First-principles data

At the r²SCAN level, SrCa2F6 in I4/mmm, no. 139 (calculated at 600 K) shows a lattice thermal conductivity along the a axis of 3.2 W m⁻¹ K⁻¹, a lattice contribution to the b-axis thermal conductivity of 3.2 W m⁻¹ K⁻¹ and a lattice part of the thermal conductivity along c of 2.3 W m⁻¹ K⁻¹. According to r2SCAN+U, SrNiPuO6 in C2/c, no. 15 (calculated at 600 K) has a lattice thermal conductivity κL of 2.4 W m⁻¹ K⁻¹, a lattice contribution to thermal conductivity in the isotopically pure limit of 2.4 W m⁻¹ K⁻¹, a lattice thermal conductivity of a polycrystal with 100 nm grains of 2.0 W m⁻¹ K⁻¹, a lattice thermal diffusivity (D_lat) of 0.87 mm²/s, a constant-volume volumetric heat capacity ρc_v of 2.73 MJ/(m³ K) and a heat-capacity-weighted anharmonic linewidth-to-frequency ratio in percent of 4.0. At the r²SCAN level, Y3AuO6 in P-1, no. 2 (calculated at 300 K) shows a lattice thermal conductivity κL of 9.3 W m⁻¹ K⁻¹, a lattice contribution to thermal conductivity in the isotopically pure limit of 9.3 W m⁻¹ K⁻¹, a lattice thermal conductivity of a polycrystal with 100 nm grains of 5.0 W m⁻¹ K⁻¹, a lattice thermal diffusivity (D_lat) of 3.8 mm²/s, a constant-volume volumetric heat capacity ρc_v of 2.44 MJ/(m³ K) and a heat-capacity-weighted anharmonic linewidth-to-frequency ratio in percent of 2.2. At the r²SCAN level, LaPtAlO6 in P312 (at 300 K) shows a lattice thermal conductivity along the a axis of 4.0 W m⁻¹ K⁻¹, a lattice contribution to the b-axis thermal conductivity of 4.0 W m⁻¹ K⁻¹ and a lattice part of the thermal conductivity along c of 3.7 W m⁻¹ K⁻¹. At the r²SCAN level, CuAu2F8 in P2_1/c, no. 14 (calculated at 300 K) shows a lattice thermal conductivity along the a axis of 3.0 W m⁻¹ K⁻¹, a lattice contribution to the b-axis thermal conductivity of 1.7 W m⁻¹ K⁻¹ and a lattice part of the thermal conductivity along c of 1.9 W m⁻¹ K⁻¹. At the r²SCAN level, MgZnZrO4 in Imma, no. 74 (calculated at 600 K) shows a lattice thermal conductivity κL of 4.9 W m⁻¹ K⁻¹, a lattice contribution to thermal conductivity in the isotopically pure limit of 4.9 W m⁻¹ K⁻¹, a lattice thermal conductivity of a polycrystal with 100 nm grains of 3.5 W m⁻¹ K⁻¹, a lattice thermal diffusivity (D_lat) of 1.5 mm²/s, a constant-volume volumetric heat capacity ρc_v of 3.29 MJ/(m³ K) and a heat-capacity-weighted anharmonic linewidth-to-frequency ratio in percent of 5.3. At the r2SCAN+rVV10 level, tetragonal BiOBr in P4/nmm, no. 129 (calculated at 600 K) shows a lattice thermal conductivity along the a axis of 2.3 W m⁻¹ K⁻¹ and a lattice contribution to the b-axis thermal conductivity of 2.3 W m⁻¹ K⁻¹. According to r²SCAN, Hf3Ge2 in P4/mbm (at 600 K) (remark: metallic, and in good metals electrons carry most of the heat; by r2SCAN, their part is 16 W/(m K) at 300 K; the lattice part leaves out scattering by electrons, so may be too high) has a lattice thermal conductivity κL of 5.8 W m⁻¹ K⁻¹, a lattice contribution to thermal conductivity in the isotopically pure limit of 5.8 W m⁻¹ K⁻¹, a lattice thermal conductivity of a polycrystal with 100 nm grains of 3.9 W m⁻¹ K⁻¹, a lattice thermal diffusivity (D_lat) of 2.6 mm²/s, a constant-volume volumetric heat capacity ρc_v of 2.18 MJ/(m³ K) and a heat-capacity-weighted anharmonic linewidth-to-frequency ratio in percent of 0.98. According to r2SCAN+U, La2ZnNiO6 in R-3, no. 148 (calculated at 300 K) has a lattice thermal conductivity κL of 2.4 W m⁻¹ K⁻¹, a lattice contribution to thermal conductivity in the isotopically pure limit of 2.4 W m⁻¹ K⁻¹, a lattice thermal conductivity of a polycrystal with 100 nm grains of 2.1 W m⁻¹ K⁻¹, a lattice thermal diffusivity (D_lat) of 0.81 mm²/s, a constant-volume volumetric heat capacity ρc_v of 2.90 MJ/(m³ K) and a heat-capacity-weighted anharmonic linewidth-to-frequency ratio in percent of 3.4. At the r2SCAN+U level, VSF3 in P2_1/c, no. 14 (calculated at 300 K) shows a lattice thermal conductivity κL of 1.8 W m⁻¹ K⁻¹, a lattice contribution to thermal conductivity in the isotopically pure limit of 1.8 W m⁻¹ K⁻¹, a lattice thermal conductivity of a polycrystal with 100 nm grains of 1.5 W m⁻¹ K⁻¹, a lattice thermal diffusivity (D_lat) of 0.75 mm²/s, a constant-volume volumetric heat capacity ρc_v of 2.35 MJ/(m³ K) and a heat-capacity-weighted anharmonic linewidth-to-frequency ratio in percent of 4.1. According to r²SCAN, CaAgP in Pnma, no. 62 (calculated at 600 K) has a lattice thermal conductivity along the a axis of 0.89 W m⁻¹ K⁻¹, a lattice contribution to the b-axis thermal conductivity of 1.0 W m⁻¹ K⁻¹ and a lattice part of the thermal conductivity along c of 0.73 W m⁻¹ K⁻¹. According to r²SCAN, YNbN2 in P6_3/mmc, no. 194 (calculated at 300 K) has a lattice thermal conductivity along the a axis of 97 W m⁻¹ K⁻¹, a lattice contribution to the b-axis thermal conductivity of 97 W m⁻¹ K⁻¹ and a lattice part of the thermal conductivity along c of 59 W m⁻¹ K⁻¹. According to r2SCAN+rVV10, 3R-MoTe2 (calculated at 600 K) has a lattice thermal conductivity along the a axis of 13 W m⁻¹ K⁻¹, a lattice contribution to the b-axis thermal conductivity of 13 W m⁻¹ K⁻¹ and a lattice part of the thermal conductivity along c of 0.99 W m⁻¹ K⁻¹. At the r²SCAN level, Ga4As3N in P-43m, no. 215 (calculated at 600 K) (remark: metallic, and in good metals electrons carry most of the heat; the lattice part leaves out scattering by electrons, so may be too high) shows a lattice thermal conductivity κL of 9.5 W m⁻¹ K⁻¹, a lattice contribution to thermal conductivity in the isotopically pure limit of 9.5 W m⁻¹ K⁻¹, a lattice thermal conductivity of a polycrystal with 100 nm grains of 5.4 W m⁻¹ K⁻¹, a lattice thermal diffusivity (D_lat) of 4.6 mm²/s, a constant-volume volumetric heat capacity ρc_v of 2.08 MJ/(m³ K) and a heat-capacity-weighted anharmonic linewidth-to-frequency ratio in percent of 1.7. At the r2SCAN+U+rVV10 level, Fr3Fe2Cl9 in P63/mmc (at 300 K) shows a lattice thermal conductivity κL of 0.65 W m⁻¹ K⁻¹, a lattice contribution to thermal conductivity in the isotopically pure limit of 0.65 W m⁻¹ K⁻¹, a lattice thermal conductivity of a polycrystal with 100 nm grains of 0.48 W m⁻¹ K⁻¹, a lattice thermal diffusivity (D_lat) of 0.49 mm²/s, a constant-volume volumetric heat capacity ρc_v of 1.33 MJ/(m³ K) and a heat-capacity-weighted anharmonic linewidth-to-frequency ratio in percent of 6.8. According to r2SCAN+U, Ca2V3O8 in P6_3, no. 173 (calculated at 300 K) has a lattice thermal conductivity κL of 3.0 W m⁻¹ K⁻¹, a lattice contribution to thermal conductivity in the isotopically pure limit of 3.0 W m⁻¹ K⁻¹, a lattice thermal conductivity of a polycrystal with 100 nm grains of 2.6 W m⁻¹ K⁻¹, a lattice thermal diffusivity (D_lat) of 1.2 mm²/s, a constant-volume volumetric heat capacity ρc_v of 2.54 MJ/(m³ K) and a heat-capacity-weighted anharmonic linewidth-to-frequency ratio in percent of 5.0. According to r2SCAN+U, V2MoSiO6 in P1, no. 1 (calculated at 300 K) has a lattice thermal conductivity κL of 13 W m⁻¹ K⁻¹, a lattice contribution to thermal conductivity in the isotopically pure limit of 13 W m⁻¹ K⁻¹, a lattice thermal conductivity of a polycrystal with 100 nm grains of 7.6 W m⁻¹ K⁻¹, a lattice thermal diffusivity (D_lat) of 4.5 mm²/s, a constant-volume volumetric heat capacity ρc_v of 2.93 MJ/(m³ K) and a heat-capacity-weighted anharmonic linewidth-to-frequency ratio in percent of 1.4. At the r²SCAN level, Mg4Sb2O9 in P-3c1, no. 165 (calculated at 300 K) shows a lattice thermal conductivity κL of 11 W m⁻¹ K⁻¹, a lattice contribution to thermal conductivity in the isotopically pure limit of 11 W m⁻¹ K⁻¹, a lattice thermal conductivity of a polycrystal with 100 nm grains of 6.1 W m⁻¹ K⁻¹, a lattice thermal diffusivity (D_lat) of 3.9 mm²/s, a constant-volume volumetric heat capacity ρc_v of 2.80 MJ/(m³ K) and a heat-capacity-weighted anharmonic linewidth-to-frequency ratio in percent of 1.1. According to r²SCAN, Ti2Ru3Sb2 in R3m, no. 160 (calculated at 300 K) has a lattice thermal conductivity along the a axis of 12 W m⁻¹ K⁻¹, a lattice contribution to the b-axis thermal conductivity of 12 W m⁻¹ K⁻¹ and a lattice part of the thermal conductivity along c of 9.4 W m⁻¹ K⁻¹. At the r2SCAN+rVV10 level, LaSeF in Pnma, no. 62 (calculated at 300 K) shows a lattice thermal conductivity κL of 3.4 W m⁻¹ K⁻¹, a lattice contribution to thermal conductivity in the isotopically pure limit of 3.4 W m⁻¹ K⁻¹, a lattice thermal conductivity of a polycrystal with 100 nm grains of 2.5 W m⁻¹ K⁻¹, a lattice thermal diffusivity (D_lat) of 2.2 mm²/s, a constant-volume volumetric heat capacity ρc_v of 1.55 MJ/(m³ K) and a heat-capacity-weighted anharmonic linewidth-to-frequency ratio in percent of 3.3. At the r2SCAN+rVV10 level, Na4La3CeS8 in R-3m (at 300 K) shows a lattice thermal conductivity κL of 3.5 W m⁻¹ K⁻¹, a lattice contribution to thermal conductivity in the isotopically pure limit of 3.5 W m⁻¹ K⁻¹, a lattice thermal conductivity of a polycrystal with 100 nm grains of 2.4 W m⁻¹ K⁻¹, a lattice thermal diffusivity (D_lat) of 2.2 mm²/s, a constant-volume volumetric heat capacity ρc_v of 1.56 MJ/(m³ K) and a heat-capacity-weighted anharmonic linewidth-to-frequency ratio in percent of 2.5. At the r2SCAN+rVV10 level, Mg3SnTe4 in P2/c, no. 13 (calculated at 300 K) shows a lattice thermal conductivity along the a axis of 1.6 W m⁻¹ K⁻¹, a lattice contribution to the b-axis thermal conductivity of 1.5 W m⁻¹ K⁻¹ and a lattice part of the thermal conductivity along c of 1.6 W m⁻¹ K⁻¹. At the r2SCAN+rVV10 level, mackinawite (FeS) in P4/nmm (at 300 K) shows a lattice thermal conductivity along the a axis of 15 W m⁻¹ K⁻¹, a lattice contribution to the b-axis thermal conductivity of 15 W m⁻¹ K⁻¹ and a lattice part of the thermal conductivity along c of 2.1 W m⁻¹ K⁻¹. In experiments on FeS (phase not stated), the thermal conductivity is 1.05 W/(m K). At the r²SCAN level, SrDy2S4 in Pnma, no. 62 (calculated at 600 K) shows a lattice thermal conductivity κL of 1.2 W m⁻¹ K⁻¹, a lattice contribution to thermal conductivity in the isotopically pure limit of 1.2 W m⁻¹ K⁻¹, a lattice thermal conductivity of a polycrystal with 100 nm grains of 0.98 W m⁻¹ K⁻¹, a lattice thermal diffusivity (D_lat) of 0.71 mm²/s, a constant-volume volumetric heat capacity ρc_v of 1.66 MJ/(m³ K) and a heat-capacity-weighted anharmonic linewidth-to-frequency ratio in percent of 4.9.